Computed values

compound; space group; case; functional; remark; result
Y2NiZn16; #160; -; r²SCAN; -; "mean Bader effective charge QB of Y 1.64 e; mean Bader effective charge QB of Ni -0.38 e; mean Bader effective charge QB of Zn -0.18 e"
(1 1 0) Heusler ScPd2Al surface; -; t_film = 11.1 Å; r²SCAN; -; "average distance from each atom to its closest neighbor 2.678 Å; film thickness measured between the outermost atomic centers 9.178 Å; shortest nearest-neighbor distance 2.612 Å"
SnZn3Se3Te; #160; -; HSE06; -; ΔHf -0.59 eV/atom
C15 Laves phase BaPd2; Fd-3m; (111) surface, ending in half a plane of Pd over Ba; r²SCAN; -; E_surf 0.83 J/m²
Zr2S; #58; at a temperature of 300 K; r²SCAN; -; "50% thermal conductivity accumulation frequency at 100 nm grain size 84 1/cm; 90% thermal conductivity accumulation frequency at 100 nm grain size 145 1/cm"
La3Mg7Cu4; #12; -; r²SCAN; -; "C44 24.4 GPa; C55 8.6 GPa; C66 12.4 GPa; C15 -6.3 GPa; C25 -2.6 GPa; C35 3.9 GPa"
C4H8Li2O8; #2; holes; HSE06 + spin-orbit coupling; -; "thermopower at 600 K for a doping level of 1e+18 cm⁻³ 767 μV K⁻¹; thermopower at 600 K for a doping level of 1e+19 cm⁻³ 569 μV K⁻¹; thermopower at 600 K for a doping level of 1e+20 cm⁻³ 370 μV K⁻¹; thermopower at 600 K for a doping level of 1e+21 cm⁻³ 161 μV K⁻¹"
C9H5Cl2NO; #13; -; r2SCAN+rVV10; -; "O-site Vzz 14.8 ×10²¹ V/m²; quadrupole asymmetry parameter for oxygen 0.54; size of the O NMR quadrupolar coupling CQ 9.15 MHz; position of the highest-frequency peak in the oxygen NQR spectrum 2.61 MHz; N-site Vzz -8.31 ×10²¹ V/m²; quadrupole asymmetry parameter for nitrogen 0.14"
K3AlF6; Fm-3m; +1% biaxial strain in the (001) plane; SevenNet-l3i5 (machine-learned potential); -; volume 16.7 Å³ per atom
(10-11) ordered In1.5Al0.5O3 surface; #148; terminated by a half layer of In, with O and O beneath, from the bulk band edges; HSE06; -; conduction band minimum below the vacuum level 3.60 eV
MgHgZn2Se4; I-42m; F on Se's site, in the growth that favours it most; r2SCAN+rVV10 with HSE06 band edges; -; defect formation energy at mid-gap 1.89 eV
Y4GeO8; #62; zirconium-for-yttrium substitution, 4c site at fractional coordinates (0.02, 0.25, 0.03), growth optimized for forming this defect; r2SCAN with HSE06 band edges; further charges may be stable; formation energy (charge +1, Fermi level at VBM) -2.85 eV
ordered NiHf0.5Zr0.5S3; #146; -; r2SCAN+rVV10; -; "theoretical density 5.13 g cm⁻³; ΔE vs. competing phases 96 meV atom⁻¹; E_coh per atom 5.28 eV/atom"
LaMg16Al12; #160; -; r²SCAN; -; volume 20.2 Å³ per atom
Mg4IrPtSi2; #187; at the lattice parameters of Mg4IrPtAl2; PBEsol; -; electrical resistivity at 300 K 10.5 μΩ·cm
TiMo3Ga2C2; P3m1; -; PBEsol; -; incompressibility 196 GPa
RuCuAl; #69; -; optPBE-vdW; -; N(E) within ~0.2 eV of EF 0.658 states/eV per atom
Mg3Pd2Ga4; #12; -; r²SCAN; -; "plasma frequency 5.77 eV; rms electron group velocity at EF 8.17 ×10⁵ m/s; electrical resistivity times electron MFP 13.1 ×10⁻¹⁶ Ω m²; minimum plasma frequency 5.23 eV; largest principal plasma frequency 6.55 eV; ρλ along the most favorable axis 10.9 ×10⁻¹⁶ Ω m²"
ZrIr2Ga; I4/mmm; on the lattice of TiIr2Ga; PBEsol; -; lowest q = 0 optical phonon frequency ν_opt (minus sign if imaginary) 152.2 1/cm
(1 1 1) Fe2O(NO3)4 surface; #43; -; r2SCAN+U+rVV10; may be polar; E_surf 0.24 J/m²
amorphous Si–N (42.9 at.% Si and 57.1 at.% N); -; zinc in an interstitial position, average over sites, Fermi level at the valence band maximum (VBM), relative to hcp Zn metal; r²SCAN; "the same calculation in HSE06 failed its lab check in oxides; a learned potential made the glass"; "E_f (q = +2) -0.71 eV; E_f (q = +1) 0.75 eV; E_f (q = 0) 2.24 eV"
TiTaC2; #123; -; r²SCAN; -; "plasma frequency 6.33 eV; rms electron group velocity at EF 7.57 ×10⁵ m/s; electrical resistivity times electron MFP 9.57 ×10⁻¹⁶ Ω m²; minimum plasma frequency 6.30 eV; largest principal plasma frequency 6.39 eV; ρλ along the most favorable axis 9.44 ×10⁻¹⁶ Ω m²"
ZrTi4VN6; #146; -; PBEsol; -; volume 9.6 Å³ per atom
(10-11) Y7InCr8Te8O48 surface; #2; -; r2SCAN+U; may be polar; E_surf 1.33 J/m²
GdxEr1−xPdSi (x = 0.25); #59; random solid solution; r²SCAN; -; "alloy mixing energy E_mix 1.9 meV atom⁻¹; interaction parameter Ω 0.031 eV per shared site; theoretical density 8.98 g cm⁻³; V/V_Vegard − 1 0.0 %"
LiSr2Ge3; Fmmm; -; r²SCAN; -; "mean Bader effective charge QB of Li 0.83 e; mean Bader effective charge QB of Sr 1.37 e; mean Bader effective charge QB of Ge -1.19 e"
NiPd8Ga2; C2/m; -; r²SCAN; -; ΔHf -0.33 eV/atom
Ta5Ru; #12; -; r²SCAN; -; "5d-projected local density of states at the Fermi level per eV per tantalum atom 0.60; 4d-projected local density of states at the Fermi level per eV per ruthenium atom 0.28"
CaSc2S4; #62; -; r²SCAN; -; maximum polar-mode LO frequency ωLO 418 1/cm
2D heterostructure SnS/WSTe; -; -; HSE06 with r2SCAN's spin-orbit shift; -; "computed bandgap of the bottom layer 1.65 eV; computed bandgap of the top layer 2.13 eV"
W2Te3Se; Pm; -; r2SCAN+rVV10; -; "vacuum level difference between the two sides of the monolayer 0.41 eV; monolayer thickness excluding van der Waals radii 3.94 Å; relaxation strain of the exfoliated layer -0.2 %; interlayer spacing in the crystal 7.12 Å; shortest interlayer contact distance d_min 3.80 Å"
HfZr3W8; R3m; -; r²SCAN; -; "electronic density of states N(EF) with SO coupling 0.42 per eV per atom; cohesive energy including spin-orbit coupling 7.10 eV/atom"